Calculated properties

r2SCAN+rVV10 run on P₂S₆Sn (Cc, no. 9) finished: conventional cell volume (Z = 4) = 874.1 Å³
MEAM (force field) run on SiC3 (R3m) finished: volume of the unit cell (hexagonal axes, Z = 3) = 86.70 Å³, volume per atom = 7.225 Å³